Simulation summary

Formula, Symmetry, Functional, Result
orthorhombic FeLiN, "Pmn21, orthorhombic", MACE-MPA-0 (machine-learned potential), unit cell volume 59.99 Å³; number of formula units Z 2
orthorhombic Al4FeLa, "Pmma, orthorhombic", DFT (PBEsol), unit cell volume 214.3 Å³; number of atoms in the cell 12
monoclinic WSc2O6, "P2/c, monoclinic", r2SCAN+U, unit cell volume (36 atoms) 392.4 Å³; volume per atom 10.90 Å³
trigonal Al6NP4As, "P3m1, trigonal", SevenNet-l3i5 (machine-learned potential), unit cell volume (Z = 1) 232.4 Å³
tetragonal PdHfSrAs2, "I-4m2, tetragonal", PET-OMat-S (machine-learned potential), unit cell volume 232.2 Å³; number of formula units Z 2
hexagonal Tl2Pd3Sr, "P6mm, hexagonal", r2SCAN meta-GGA, unit cell volume (6 atoms) 132.2 Å³; volume per atom 22.03 Å³
tetragonal PtPd5, "P4/mmm, tetragonal", r2SCAN meta-GGA, unit cell volume 89.81 Å³; number of atoms in the cell 6
monoclinic MoSnO2, "C2/m, monoclinic", HSE06+D3, unit cell volume (8 atoms) 113.2 Å³
Y2ScS3, P63/mmc, r2SCAN meta-GGA, unit cell volume 241.1 Å³; number of atoms in the cell 12
rhombohedral NbZrBSi, "R3m, rhombohedral", DFT (PBE), unit cell volume (hexagonal axes) 188.4 Å³; number of formula units Z 3
orthorhombic BeTa, "Cmcm, orthorhombic", DFT (PBEsol), unit cell volume (Z = 4) 102.6 Å³; volume per atom 12.83 Å³
YP2, P6/mmm, PET-MAD-S 1.6 (machine-learned potential), unit cell volume (Z = 1) 55.80 Å³
monoclinic KFeC2N2, "Cm, monoclinic", r2SCAN meta-GGA, unit cell volume 202.3 Å³; number of formula units Z 2
rhombohedral PtMnF6, "R-3, rhombohedral", r2SCAN+U, unit cell volume (hexagonal axes) 317.5 Å³; number of formula units Z 3
Cs2Ti3O7, P21/c, r2SCAN+rVV10, unit cell volume 964.8 Å³; number of formula units Z 4
tetragonal Ga4PAs2Sb, "I-4, tetragonal", GFN1-xTB (tight binding), unit cell volume (16 atoms) 395.9 Å³
rhombohedral Bi2PbS4, "R-3m, rhombohedral", r2SCAN+rVV10, "unit cell volume (hexagonal axes, Z = 3) 548.9 Å³"
monoclinic Ni3Ti2As4, "P21/m, monoclinic", r2SCAN+rVV10, unit cell volume 264.1 Å³; number of atoms in the cell 18
cubic PbSn3Pt4Ti4, "P-43m, cubic", DFT (PBEsol), unit cell volume 236.0 Å³; number of atoms in the cell 12
Ca2MgS3, Immm, DFT (PBEsol), unit cell volume 248.9 Å³; number of atoms in the cell 12
monoclinic BiAc2Li4Cs2Sb3, "Cm, monoclinic", HSE06 hybrid DFT, unit cell volume 818.4 Å³; number of atoms in the cell 24
tetragonal CuH2, "P42/mnm, tetragonal", DFT (PBEsol), unit cell volume (Z = 2) 45.17 Å³; volume per atom 7.529 Å³
δ′-NbN, "P63/mmc, hexagonal", DFT-LDA, unit cell volume (4 atoms) 42.71 Å³
tetragonal Zn2GeSe4, "I-42m, tetragonal", DFT-LDA, unit cell volume (14 atoms) 322.6 Å³; volume per atom 23.04 Å³
orthorhombic MoZr3N6, "Cmc21, orthorhombic", HSE06 hybrid DFT, unit cell volume (40 atoms) 491.9 Å³; volume per atom 12.30 Å³
orthorhombic InLaSrO4, "Pca21, orthorhombic", r2SCAN meta-GGA, unit cell volume (Z = 4) 437.4 Å³; volume per atom 15.62 Å³
ScInAlN3, P3m1, PET-OMAD-S (machine-learned potential), unit cell volume (Z = 1) 63.95 Å³; volume per atom 10.66 Å³
monoclinic ZnSn3Mg2O6, "Pm, monoclinic", r2SCAN+rVV10, unit cell volume 185.3 Å³; number of formula units Z 1; volume per atom 15.44 Å³
monoclinic MoTi2HfN2, "C2, monoclinic", PET-OMAD-S (machine-learned potential), unit cell volume 153.2 Å³; number of atoms in the cell 12
eta6-Sn4Cu5, "C2, monoclinic", MS2, unit cell volume (54 atoms) 943.4 Å³
AgAlSeS, Cc, MACE-MPA-0 (machine-learned potential), unit cell volume (Z = 4) 377.7 Å³
tetragonal CoTi4P, "I422, tetragonal", HSE06 hybrid DFT, unit cell volume 171.9 Å³; number of atoms in the cell 12